Computed values

Ti5FeCo4 (space group P4/mmm, #123)
functional: DFT (r2SCAN)
net spin moment: 0.36 μ_B/atom